r2SCAN gives Hg2CdZnS4 (1 0 2) (I-42m, #121) (S termination above Hg2CdZnS2, from the bulk band edges) a surface ionization energy of 5.93 eV.